{"compound": "BiVO4", "space_group": "Pbcn", "system": "holes", "method": "HSE06 + spin-orbit coupling", "Seebeck coefficient at 900 K and a carrier concentration of 1e+18 cm⁻³ [μV/K]": 780, "Seebeck coefficient at 900 K and a carrier concentration of 1e+19 cm⁻³ [μV/K]": 582, "Seebeck coefficient at 900 K and a carrier concentration of 1e+20 cm⁻³ [μV/K]": 384, "Seebeck coefficient at 900 K and a carrier concentration of 1e+21 cm⁻³ [μV/K]": 191}
{"compound": "strontium aluminate", "space_group": "Ama2", "system": "n-type conduction", "method": "r²SCAN + spin-orbit coupling", "Seebeck coefficient at 900 K and a carrier concentration of 1e+18 cm⁻³ [μV/K]": -537, "Seebeck coefficient at 900 K and a carrier concentration of 1e+19 cm⁻³ [μV/K]": -340, "Seebeck coefficient at 900 K and a carrier concentration of 1e+20 cm⁻³ [μV/K]": -158}
{"compound": "SrGe4O9", "space_group": "P321", "system": "n-type conduction", "method": "HSE06 + spin-orbit coupling", "Seebeck coefficient at 900 K and a carrier concentration of 1e+18 cm⁻³ [μV/K]": -513, "Seebeck coefficient at 900 K and a carrier concentration of 1e+19 cm⁻³ [μV/K]": -317, "Seebeck coefficient at 900 K and a carrier concentration of 1e+20 cm⁻³ [μV/K]": -140}
{"compound": "orthorhombic calcium chloride", "space_group": "Pnnm", "system": "hole transport", "method": "r²SCAN + spin-orbit coupling", "Seebeck coefficient at 900 K and a carrier concentration of 1e+18 cm⁻³ [μV/K]": 875, "Seebeck coefficient at 900 K and a carrier concentration of 1e+19 cm⁻³ [μV/K]": 676, "Seebeck coefficient at 900 K and a carrier concentration of 1e+20 cm⁻³ [μV/K]": 478, "Seebeck coefficient at 900 K and a carrier concentration of 1e+21 cm⁻³ [μV/K]": 281}
{"compound": "LiBeN", "space_group": "P21/c", "system": "hole transport", "method": "r²SCAN + spin-orbit coupling", "Seebeck coefficient at 900 K and a carrier concentration of 1e+18 cm⁻³ [μV/K]": 789, "Seebeck coefficient at 900 K and a carrier concentration of 1e+19 cm⁻³ [μV/K]": 591, "Seebeck coefficient at 900 K and a carrier concentration of 1e+20 cm⁻³ [μV/K]": 393, "Seebeck coefficient at 900 K and a carrier concentration of 1e+21 cm⁻³ [μV/K]": 204}
{"compound": "GST124", "space_group": "Pbam", "system": "hole transport", "method": "r²SCAN + spin-orbit coupling", "remark": "The undoped crystal's own electrons and holes change the coefficient by 10 μV/K or more up to 10¹⁸ per cm³ at 300 K, up to 10²⁰ at 600 K and up to 10²⁰ at 900 K, and the second set's often at heavier doping and lower temperature too. Those values, of which some even have their sign reversed, hang on the gap, and on giving electrons and holes the same relaxation time. r2SCAN usually makes a gap too narrow. HSE06 gives these bands a gap of 0.38 eV", "Seebeck coefficient at 900 K and a carrier concentration of 1e+18 cm⁻³ [μV/K]": -21, "Seebeck coefficient at 900 K and a carrier concentration of 1e+20 cm⁻³ [μV/K]": 155, "Seebeck coefficient at 900 K and a carrier concentration of 1e+21 cm⁻³ [μV/K]": 101}
{"compound": "PtGeS3", "space_group": "C2/m", "system": "electrons", "method": "HSE06 + spin-orbit coupling", "Seebeck coefficient at 900 K and a carrier concentration of 1e+18 cm⁻³ [μV/K]": -528, "Seebeck coefficient at 900 K and a carrier concentration of 1e+19 cm⁻³ [μV/K]": -332, "Seebeck coefficient at 900 K and a carrier concentration of 1e+20 cm⁻³ [μV/K]": -166, "Seebeck coefficient at 900 K and a carrier concentration of 1e+21 cm⁻³ [μV/K]": -101}
{"compound": "Ba5Nb4O15", "space_group": "P-3m1", "system": "electrons", "method": "r²SCAN + spin-orbit coupling", "Seebeck coefficient at 900 K and a carrier concentration of 1e+18 cm⁻³ [μV/K]": -781, "Seebeck coefficient at 900 K and a carrier concentration of 1e+19 cm⁻³ [μV/K]": -583, "Seebeck coefficient at 900 K and a carrier concentration of 1e+20 cm⁻³ [μV/K]": -386, "Seebeck coefficient at 900 K and a carrier concentration of 1e+21 cm⁻³ [μV/K]": -198}
{"compound": "Ca6Ge2NF", "space_group": "Fm-3m", "system": "hole transport", "method": "r²SCAN + spin-orbit coupling", "remark": "The undoped crystal's own electrons and holes change the coefficient by 10 μV/K or more up to 10¹⁸ per cm³ at 600 K and up to 10¹⁹ at 900 K, and the second set's often at heavier doping and lower temperature too. Those values hang on the gap, and on giving electrons and holes the same relaxation time. r2SCAN usually makes a gap too narrow. HSE06 gives these bands a gap of 0.66 eV", "Seebeck coefficient at 900 K and a carrier concentration of 1e+18 cm⁻³ [μV/K]": 88, "Seebeck coefficient at 900 K and a carrier concentration of 1e+19 cm⁻³ [μV/K]": 292, "Seebeck coefficient at 900 K and a carrier concentration of 1e+20 cm⁻³ [μV/K]": 190, "Seebeck coefficient at 900 K and a carrier concentration of 1e+21 cm⁻³ [μV/K]": 82}
{"compound": "Sr2ScNbO6", "space_group": "C2/m", "system": "electrons", "method": "r²SCAN + spin-orbit coupling", "Seebeck coefficient at 900 K and a carrier concentration of 1e+18 cm⁻³ [μV/K]": -764, "Seebeck coefficient at 900 K and a carrier concentration of 1e+19 cm⁻³ [μV/K]": -566, "Seebeck coefficient at 900 K and a carrier concentration of 1e+20 cm⁻³ [μV/K]": -369, "Seebeck coefficient at 900 K and a carrier concentration of 1e+21 cm⁻³ [μV/K]": -184}
{"compound": "RbSn2(PO4)3", "space_group": "R-3", "system": "holes", "method": "r²SCAN + spin-orbit coupling", "remark": "The holes are so heavy that they may hop rather than move in bands, which the calculation assumes", "Seebeck coefficient at 900 K and a carrier concentration of 1e+18 cm⁻³ [μV/K]": 870, "Seebeck coefficient at 900 K and a carrier concentration of 1e+19 cm⁻³ [μV/K]": 671, "Seebeck coefficient at 900 K and a carrier concentration of 1e+20 cm⁻³ [μV/K]": 473, "Seebeck coefficient at 900 K and a carrier concentration of 1e+21 cm⁻³ [μV/K]": 275}
{"compound": "zinc gallate", "space_group": "Imma", "system": "n-type conduction", "method": "HSE06 + spin-orbit coupling", "Seebeck coefficient at 900 K and a carrier concentration of 1e+18 cm⁻³ [μV/K]": -466, "Seebeck coefficient at 900 K and a carrier concentration of 1e+19 cm⁻³ [μV/K]": -272, "Seebeck coefficient at 900 K and a carrier concentration of 1e+20 cm⁻³ [μV/K]": -106}
{"compound": "ZrRu3C", "space_group": "Pm-3m", "system": "electrons", "method": "HSE06 + spin-orbit coupling", "Seebeck coefficient at 900 K and a carrier concentration of 1e+18 cm⁻³ [μV/K]": 1, "Seebeck coefficient at 900 K and a carrier concentration of 1e+19 cm⁻³ [μV/K]": 1, "Seebeck coefficient at 900 K and a carrier concentration of 1e+20 cm⁻³ [μV/K]": 1, "Seebeck coefficient at 900 K and a carrier concentration of 1e+21 cm⁻³ [μV/K]": -1}
{"compound": "In5As3S3", "space_group": "Pmm2", "system": "n-type conduction", "method": "HSE06 + spin-orbit coupling", "Seebeck coefficient at 900 K and a carrier concentration of 1e+18 cm⁻³ [μV/K]": -376, "Seebeck coefficient at 900 K and a carrier concentration of 1e+19 cm⁻³ [μV/K]": -192, "Seebeck coefficient at 900 K and a carrier concentration of 1e+20 cm⁻³ [μV/K]": -69}
{"compound": "MgCdTe2", "space_group": "Cm", "system": "holes", "method": "HSE06 + spin-orbit coupling", "Seebeck coefficient at 900 K and a carrier concentration of 1e+18 cm⁻³ [μV/K]": 656, "Seebeck coefficient at 900 K and a carrier concentration of 1e+19 cm⁻³ [μV/K]": 458, "Seebeck coefficient at 900 K and a carrier concentration of 1e+20 cm⁻³ [μV/K]": 264, "Seebeck coefficient at 900 K and a carrier concentration of 1e+21 cm⁻³ [μV/K]": 101}
{"compound": "Sb3SeS3", "space_group": "P-1", "system": "hole transport", "method": "HSE06 + spin-orbit coupling", "Seebeck coefficient at 900 K and a carrier concentration of 1e+18 cm⁻³ [μV/K]": -4, "Seebeck coefficient at 900 K and a carrier concentration of 1e+19 cm⁻³ [μV/K]": -4, "Seebeck coefficient at 900 K and a carrier concentration of 1e+20 cm⁻³ [μV/K]": -5, "Seebeck coefficient at 900 K and a carrier concentration of 1e+21 cm⁻³ [μV/K]": -12}